First-principles data

Calculations on Mg3WN4 (Pmn21) with DFT (r2SCAN) yield a largest Pockels coefficient of 0.90 pm/V, a largest n3r of 8.98 pm/V and a largest n3r over the permittivity along the field of 0.99 pm/V.